Simulation summary

Q: What does GGA-PBEsol give for Li2ICl [P4/mmm] (remark: doubtful: the cell and its end members may not have kept one structure)?
A: The energy of mixing from LiCl and LiI in the Fm-3m structure is 79.15 meV/atom.

Q: What does SevenNet-0 (machine-learned potential) give for Cl7ILi8 [Fm-3m]?
A: The energy of mixing from LiCl and LiI in the Fm-3m structure is 31.41 meV/atom.